Computed values

Formula  Space group  System  Functional  Result
LaAgOTe  P4/nmm  Te vacancy  r²SCAN with HSE06 band edges  transition level above valence band (+2/0) 0.40 eV; transition level below conduction band (+2/0) 1.99 eV; transition level above valence band (0/-1) 1.77 eV; transition level below conduction band (0/-1) 0.63 eV
RaGdCuS3  Cmcm  -  HSE  calculated least direct gap 2.42 eV; calculated band gap with spin-orbit coupling 2.20 eV
Pt3Pd4Sn  C2/m  -  HSE12s  density of states within about 0.2 eV of the Fermi level 0.612 states/eV per atom
Sr$_{3}$B$_{6}$O$_{11}$F$_{2}$  P2$_{1}$, no. 4  vacancy on the Sr sublattice, at (0.44, 0.64, 0.47), Wyckoff 2a  r²SCAN with HSE06 band edges  transition level above valence band (-1/-2) 2.30 eV; transition level below conduction band (-1/-2) 4.94 eV